First-principles data

[PBEsol+D3(BJ)] MgHg4STe4 (Imm2): cell volume V (20 atoms) = 634.0 Å³
[PBEsol] GeBiSbS4 (I-4m2, no. 119): cell volume V = 327.2 Å³, number of atoms in the cell = 14, volume per atom = 23.37 Å³
[PET-OMAD-S (machine-learned potential)] In2GaAlSbAs3 (Pmm2, no. 25): cell volume V (8 atoms) = 214.6 Å³
[r2SCAN+rVV10] PtInAs (F-43m, no. 216): cell volume V (12 atoms) = 243.0 Å³